Simulation summary

HSE06 gives K<sub>3</sub>Ag<sub>3</sub>SbAs in No. 160 (pressure: 4.5 GPa) a length of lattice vector a of 5.851 Å, a unit-cell parameter c of 21.23 Å, a D<sub>calc</sub> of 5.048 g/cm³, an average nearest-neighbor distance ⟨d<sub>NN</sub>⟩ of 2.865 Å, a minimum distance from K to its nearest neighbors of 3.156 Å and a first-shell K bond distance (max.) of 4.039 Å.
HSE06 predicts that the LiSrBi (001) surface in No. 62 (Li termination above Bi, from the bulk band edges) has a CBM depth below vacuum of 1.80 eV.
r2SCAN predicts that YNiAl in No. 57 has a calculated E<sub>g</sub> of 0.00 eV.
PBEsol predicts that Mg2Sc2MoWO8 in C2/m (+1.5% uniaxial strain along [010]) (remark: not the ground state) has a calculated E<sub>g</sub> of 0.00 eV.
r2SCAN gives MgRh2P in Cmcm a main component V<sub>zz</sub> of the EFG tensor at Mg of -1.17 ×10²¹ V/m², a η of the EFG at Mg of 0.89, a Mg quadrupolar coupling constant C<sub>Q</sub> (absolute value) of 5.62 MHz, a highest-frequency Mg NQR line of 1.51 MHz, a main component V<sub>zz</sub> of the EFG tensor at Rh of -5.62 ×10²¹ V/m² and a η of the EFG at Rh of 0.44.
r2SCAN+rVV10 with HSE06 band edges gives the Mo<sub>0.25</sub>W<sub>0.75</sub>Se<sub>2</sub>/ZrNI vdW heterojunction (remark: this method failed a lab check: barrier for holes) a valence band offset E<sub>v</sub>(ZrNI) − E<sub>v</sub>(Mo<sub>0.25</sub>W<sub>0.75</sub>Se<sub>2</sub>) of -0.0582 eV.
r2SCAN+rVV10 gives the MAX-phase Ti<sub>2</sub>AlN(0001)/tetragonal Si<sub>3</sub>Ge(112) [diamond structure (110)] interface a minimum atom–atom distance between film and substrate of 2.47 Å and an interface dipole of 0.13 eV.
r2SCAN+rVV10 with HSE06 band edges gives a L12 VIr<sub>3</sub>(110)/cubic CdSe(110) stack (remark: this method failed a lab check: a barrier's change between two metals on one substrate) an electron injection barrier of -0.21 eV and a hole injection barrier of 1.60 eV.
r2SCAN predicts that Ba<sub>2</sub>PdH<sub>4</sub> in No. 62 has an electron effective mass m<sub>e</sub>* along the a direction of 0.73 mₑ, an electron effective mass along the c axis of 0.91 mₑ and an effective mass of electrons along the crystallographic b axis of 1.4 mₑ.
r2SCAN gives the HfNi<sub>2</sub>Si<sub>2</sub>/6H-SiC(0001) contact an interfacial energy of 1.37 J/m2.
r2SCAN+rVV10 gives tetragonal Pd6RhCr in P4/mmm, no. 123 (remark: doubtful: it includes the strain energy of another functional's geometry) a formation energy per atom of -0.03 eV per atom.
a dielectric-dependent hybrid+SOC gives the junction between LaScO<sub>3</sub> and SrZrO<sub>3</sub>, coherently strained to (001)-oriented LaScO<sub>3</sub> (remark: this method failed a lab check: barrier for electrons) a conduction band offset E<sub>c</sub>(SrZrO<sub>3</sub>) − E<sub>c</sub>(LaScO<sub>3</sub>) of -0.803 eV.